Calculated properties

## Cu2Cr3GeS8 (R-3m)
r2SCAN results
vibrational Helmholtz energy A_vib at 50 K: 44 meV/atom
vibrational Helmholtz energy A_vib at 100 K: 42 meV/atom
vibrational Helmholtz energy A_vib at 200 K: 30 meV/atom
vibrational Helmholtz energy A_vib at 298 K: 8 meV/atom
vibrational Helmholtz energy A_vib at 600 K: -100 meV/atom
vibrational Helmholtz energy A_vib at 1000 K: -301 meV/atom

## AgIn2SbTe2 (Cmc21)
r²SCAN+rVV10 results
vibrational Helmholtz energy A_vib at 50 K: 17 meV/atom
vibrational Helmholtz energy A_vib at 100 K: 8 meV/atom
vibrational Helmholtz energy A_vib at 200 K: -24 meV/atom
vibrational Helmholtz energy A_vib at 298 K: -68 meV/atom
vibrational Helmholtz energy A_vib at 600 K: -247 meV/atom
vibrational Helmholtz energy A_vib at 1000 K: -544 meV/atom

## TaOF3 (No. 63)
r²SCAN+rVV10 results
vibrational Helmholtz energy A_vib at 50 K: 60 meV/atom
vibrational Helmholtz energy A_vib at 100 K: 57 meV/atom
vibrational Helmholtz energy A_vib at 200 K: 45 meV/atom
vibrational Helmholtz energy A_vib at 298 K: 25 meV/atom
vibrational Helmholtz energy A_vib at 600 K: -75 meV/atom
vibrational Helmholtz energy A_vib at 1000 K: -263 meV/atom

## CaMn2O4 marokite
r²SCAN+U results
vibrational Helmholtz energy A_vib at 50 K: 66 meV/atom
vibrational Helmholtz energy A_vib at 100 K: 65 meV/atom
vibrational Helmholtz energy A_vib at 200 K: 57 meV/atom
vibrational Helmholtz energy A_vib at 298 K: 43 meV/atom
vibrational Helmholtz energy A_vib at 600 K: -39 meV/atom
vibrational Helmholtz energy A_vib at 1000 K: -204 meV/atom

## CuAuF6 (No. 148)
r2SCAN results
vibrational Helmholtz energy A_vib at 50 K: 48 meV/atom
vibrational Helmholtz energy A_vib at 100 K: 46 meV/atom
vibrational Helmholtz energy A_vib at 200 K: 33 meV/atom
vibrational Helmholtz energy A_vib at 298 K: 11 meV/atom
vibrational Helmholtz energy A_vib at 600 K: -96 meV/atom
vibrational Helmholtz energy A_vib at 1000 K: -295 meV/atom

## Al2BiSb (No. 122)
r²SCAN+rVV10 results
vibrational Helmholtz energy A_vib at 50 K: 33 meV/atom
vibrational Helmholtz energy A_vib at 100 K: 28 meV/atom
vibrational Helmholtz energy A_vib at 200 K: 7 meV/atom
vibrational Helmholtz energy A_vib at 298 K: -25 meV/atom
vibrational Helmholtz energy A_vib at 600 K: -163 meV/atom
vibrational Helmholtz energy A_vib at 1000 K: -406 meV/atom

## Ba6PtS5 (C2/m)
r²SCAN+rVV10 results
vibrational Helmholtz energy A_vib at 50 K: 22 meV/atom
vibrational Helmholtz energy A_vib at 100 K: 15 meV/atom
vibrational Helmholtz energy A_vib at 200 K: -11 meV/atom
vibrational Helmholtz energy A_vib at 298 K: -48 meV/atom
vibrational Helmholtz energy A_vib at 600 K: -208 meV/atom
vibrational Helmholtz energy A_vib at 1000 K: -479 meV/atom

## CaTi2O5 (No. 55)
r2SCAN results
vibrational Helmholtz energy A_vib at 50 K: 70 meV/atom
vibrational Helmholtz energy A_vib at 100 K: 69 meV/atom
vibrational Helmholtz energy A_vib at 200 K: 62 meV/atom
vibrational Helmholtz energy A_vib at 298 K: 47 meV/atom
vibrational Helmholtz energy A_vib at 600 K: -32 meV/atom
vibrational Helmholtz energy A_vib at 1000 K: -192 meV/atom

## BaGeTeO6 (No. 163)
r2SCAN results
vibrational Helmholtz energy A_vib at 50 K: 71 meV/atom
vibrational Helmholtz energy A_vib at 100 K: 70 meV/atom
vibrational Helmholtz energy A_vib at 200 K: 60 meV/atom
vibrational Helmholtz energy A_vib at 298 K: 44 meV/atom
vibrational Helmholtz energy A_vib at 600 K: -41 meV/atom
vibrational Helmholtz energy A_vib at 1000 K: -208 meV/atom

## SrAl2Se2S2 (Cccm)
r²SCAN+rVV10 results
vibrational Helmholtz energy A_vib at 50 K: 40 meV/atom
vibrational Helmholtz energy A_vib at 100 K: 37 meV/atom
vibrational Helmholtz energy A_vib at 200 K: 20 meV/atom
vibrational Helmholtz energy A_vib at 298 K: -7 meV/atom
vibrational Helmholtz energy A_vib at 600 K: -130 meV/atom
vibrational Helmholtz energy A_vib at 1000 K: -352 meV/atom

## GdBi2O4I (No. 123)
r2SCAN results
vibrational Helmholtz energy A_vib at 50 K: 44 meV/atom
vibrational Helmholtz energy A_vib at 100 K: 40 meV/atom
vibrational Helmholtz energy A_vib at 200 K: 23 meV/atom
vibrational Helmholtz energy A_vib at 298 K: -4 meV/atom
vibrational Helmholtz energy A_vib at 600 K: -125 meV/atom
vibrational Helmholtz energy A_vib at 1000 K: -343 meV/atom

## Sr2Ca2Bi2O (No. 139)
r²SCAN+rVV10 results
vibrational Helmholtz energy A_vib at 50 K: 26 meV/atom
vibrational Helmholtz energy A_vib at 100 K: 20 meV/atom
vibrational Helmholtz energy A_vib at 200 K: -3 meV/atom
vibrational Helmholtz energy A_vib at 298 K: -38 meV/atom
vibrational Helmholtz energy A_vib at 600 K: -188 meV/atom
vibrational Helmholtz energy A_vib at 1000 K: -447 meV/atom

## SrFe2(SeO3)4 (No. 10)
r²SCAN+U results
vibrational Helmholtz energy A_vib at 50 K: 66 meV/atom
vibrational Helmholtz energy A_vib at 100 K: 64 meV/atom
vibrational Helmholtz energy A_vib at 200 K: 53 meV/atom
vibrational Helmholtz energy A_vib at 298 K: 34 meV/atom
vibrational Helmholtz energy A_vib at 600 K: -59 meV/atom
vibrational Helmholtz energy A_vib at 1000 K: -237 meV/atom

## CaMnTeO6 (No. 149)
r²SCAN+U results
vibrational Helmholtz energy A_vib at 50 K: 76 meV/atom
vibrational Helmholtz energy A_vib at 100 K: 75 meV/atom
vibrational Helmholtz energy A_vib at 200 K: 68 meV/atom
vibrational Helmholtz energy A_vib at 298 K: 54 meV/atom
vibrational Helmholtz energy A_vib at 600 K: -21 meV/atom
vibrational Helmholtz energy A_vib at 1000 K: -176 meV/atom

## Ba2SrRhO6 (No. 12)
r2SCAN results
vibrational Helmholtz energy A_vib at 50 K: 50 meV/atom
vibrational Helmholtz energy A_vib at 100 K: 47 meV/atom
vibrational Helmholtz energy A_vib at 200 K: 32 meV/atom
vibrational Helmholtz energy A_vib at 298 K: 8 meV/atom
vibrational Helmholtz energy A_vib at 600 K: -105 meV/atom
vibrational Helmholtz energy A_vib at 1000 K: -311 meV/atom

## K3Y(BO3)2 (No. 58)
r2SCAN results
vibrational Helmholtz energy A_vib at 50 K: 78 meV/atom
vibrational Helmholtz energy A_vib at 100 K: 75 meV/atom
vibrational Helmholtz energy A_vib at 200 K: 63 meV/atom
vibrational Helmholtz energy A_vib at 298 K: 44 meV/atom
vibrational Helmholtz energy A_vib at 600 K: -50 meV/atom
vibrational Helmholtz energy A_vib at 1000 K: -228 meV/atom

## YTeF (P4/nmm)
r²SCAN+rVV10 results
vibrational Helmholtz energy A_vib at 50 K: 30 meV/atom
vibrational Helmholtz energy A_vib at 100 K: 26 meV/atom
vibrational Helmholtz energy A_vib at 200 K: 6 meV/atom
vibrational Helmholtz energy A_vib at 298 K: -25 meV/atom
vibrational Helmholtz energy A_vib at 600 K: -162 meV/atom
vibrational Helmholtz energy A_vib at 1000 K: -402 meV/atom

## anti-PbCl2-type Cs2S
r²SCAN+rVV10 results
vibrational Helmholtz energy A_vib at 50 K: 13 meV/atom
vibrational Helmholtz energy A_vib at 100 K: 3 meV/atom
vibrational Helmholtz energy A_vib at 200 K: -34 meV/atom
vibrational Helmholtz energy A_vib at 298 K: -82 meV/atom
vibrational Helmholtz energy A_vib at 600 K: -274 meV/atom
vibrational Helmholtz energy A_vib at 1000 K: -589 meV/atom

## AgGa5Se8 (No. 5)
r2SCAN results
vibrational Helmholtz energy A_vib at 50 K: 28 meV/atom
vibrational Helmholtz energy A_vib at 100 K: 22 meV/atom
vibrational Helmholtz energy A_vib at 200 K: 0.0 meV/atom
vibrational Helmholtz energy A_vib at 298 K: -34 meV/atom
vibrational Helmholtz energy A_vib at 600 K: -179 meV/atom
vibrational Helmholtz energy A_vib at 1000 K: -432 meV/atom

## YRhO3 (No. 62)
r2SCAN results
vibrational Helmholtz energy A_vib at 50 K: 65 meV/atom
vibrational Helmholtz energy A_vib at 100 K: 64 meV/atom
vibrational Helmholtz energy A_vib at 200 K: 55 meV/atom
vibrational Helmholtz energy A_vib at 298 K: 39 meV/atom
vibrational Helmholtz energy A_vib at 600 K: -46 meV/atom
vibrational Helmholtz energy A_vib at 1000 K: -215 meV/atom

## Sr11In3Ga4 (No. 225)
r2SCAN results
vibrational Helmholtz energy A_vib at 50 K: 15 meV/atom
vibrational Helmholtz energy A_vib at 100 K: 6 meV/atom
vibrational Helmholtz energy A_vib at 200 K: -26 meV/atom
vibrational Helmholtz energy A_vib at 298 K: -70 meV/atom
vibrational Helmholtz energy A_vib at 600 K: -250 meV/atom
vibrational Helmholtz energy A_vib at 1000 K: -550 meV/atom

## MnGaTeO6 (No. 15)
r²SCAN+U results
vibrational Helmholtz energy A_vib at 50 K: 74 meV/atom
vibrational Helmholtz energy A_vib at 100 K: 73 meV/atom
vibrational Helmholtz energy A_vib at 200 K: 67 meV/atom
vibrational Helmholtz energy A_vib at 298 K: 53 meV/atom
vibrational Helmholtz energy A_vib at 600 K: -22 meV/atom
vibrational Helmholtz energy A_vib at 1000 K: -176 meV/atom

## Sr2FeO3Cl (P4/nmm)
r²SCAN+U results
vibrational Helmholtz energy A_vib at 50 K: 48 meV/atom
vibrational Helmholtz energy A_vib at 100 K: 46 meV/atom
vibrational Helmholtz energy A_vib at 200 K: 33 meV/atom
vibrational Helmholtz energy A_vib at 298 K: 10 meV/atom
vibrational Helmholtz energy A_vib at 600 K: -98 meV/atom
vibrational Helmholtz energy A_vib at 1000 K: -298 meV/atom

## C7H6N2S (No. 11)
r²SCAN+rVV10 results
vibrational Helmholtz energy A_vib at 50 K: 207 meV/atom
vibrational Helmholtz energy A_vib at 100 K: 206 meV/atom
vibrational Helmholtz energy A_vib at 200 K: 201 meV/atom
vibrational Helmholtz energy A_vib at 298 K: 192 meV/atom
vibrational Helmholtz energy A_vib at 600 K: 148 meV/atom
vibrational Helmholtz energy A_vib at 1000 K: 52 meV/atom

## Co2Al9 (No. 14)
r2SCAN results
vibrational Helmholtz energy A_vib at 50 K: 47 meV/atom
vibrational Helmholtz energy A_vib at 100 K: 46 meV/atom
vibrational Helmholtz energy A_vib at 200 K: 35 meV/atom
vibrational Helmholtz energy A_vib at 298 K: 16 meV/atom
vibrational Helmholtz energy A_vib at 600 K: -85 meV/atom
vibrational Helmholtz energy A_vib at 1000 K: -276 meV/atom

## Cs3Na2SnP3 (No. 64)
r²SCAN+rVV10 results
vibrational Helmholtz energy A_vib at 50 K: 24 meV/atom
vibrational Helmholtz energy A_vib at 100 K: 18 meV/atom
vibrational Helmholtz energy A_vib at 200 K: -8 meV/atom
vibrational Helmholtz energy A_vib at 298 K: -45 meV/atom
vibrational Helmholtz energy A_vib at 600 K: -202 meV/atom
vibrational Helmholtz energy A_vib at 1000 K: -470 meV/atom

## Ru2Si (No. 62)
r2SCAN results
vibrational Helmholtz energy A_vib at 50 K: 42 meV/atom
vibrational Helmholtz energy A_vib at 100 K: 40 meV/atom
vibrational Helmholtz energy A_vib at 200 K: 27 meV/atom
vibrational Helmholtz energy A_vib at 298 K: 4 meV/atom
vibrational Helmholtz energy A_vib at 600 K: -107 meV/atom
vibrational Helmholtz energy A_vib at 1000 K: -312 meV/atom

## LiMnFeO4 (No. 74)
r²SCAN+U results
vibrational Helmholtz energy A_vib at 50 K: 75 meV/atom
vibrational Helmholtz energy A_vib at 100 K: 74 meV/atom
vibrational Helmholtz energy A_vib at 200 K: 69 meV/atom
vibrational Helmholtz energy A_vib at 298 K: 57 meV/atom
vibrational Helmholtz energy A_vib at 600 K: -13 meV/atom
vibrational Helmholtz energy A_vib at 1000 K: -161 meV/atom

## X1-Lu2SiO5
r2SCAN results
vibrational Helmholtz energy A_vib at 50 K: 75 meV/atom
vibrational Helmholtz energy A_vib at 100 K: 74 meV/atom
vibrational Helmholtz energy A_vib at 200 K: 65 meV/atom
vibrational Helmholtz energy A_vib at 298 K: 49 meV/atom
vibrational Helmholtz energy A_vib at 600 K: -35 meV/atom
vibrational Helmholtz energy A_vib at 1000 K: -199 meV/atom

## CrSbS4 (No. 12)
r²SCAN+rVV10 results
vibrational Helmholtz energy A_vib at 50 K: 43 meV/atom
vibrational Helmholtz energy A_vib at 100 K: 41 meV/atom
vibrational Helmholtz energy A_vib at 200 K: 29 meV/atom
vibrational Helmholtz energy A_vib at 298 K: 6 meV/atom
vibrational Helmholtz energy A_vib at 600 K: -103 meV/atom
vibrational Helmholtz energy A_vib at 1000 K: -306 meV/atom

## CaFeSn(PO4)3 (No. 161)
r²SCAN+U results
vibrational Helmholtz energy A_vib at 50 K: 90 meV/atom
vibrational Helmholtz energy A_vib at 100 K: 88 meV/atom
vibrational Helmholtz energy A_vib at 200 K: 80 meV/atom
vibrational Helmholtz energy A_vib at 298 K: 65 meV/atom
vibrational Helmholtz energy A_vib at 600 K: -11 meV/atom
vibrational Helmholtz energy A_vib at 1000 K: -164 meV/atom

## Cr2TeO6 (P42/mnm)
r²SCAN+U results
vibrational Helmholtz energy A_vib at 50 K: 80 meV/atom
vibrational Helmholtz energy A_vib at 100 K: 80 meV/atom
vibrational Helmholtz energy A_vib at 200 K: 75 meV/atom
vibrational Helmholtz energy A_vib at 298 K: 63 meV/atom
vibrational Helmholtz energy A_vib at 600 K: -5 meV/atom
vibrational Helmholtz energy A_vib at 1000 K: -149 meV/atom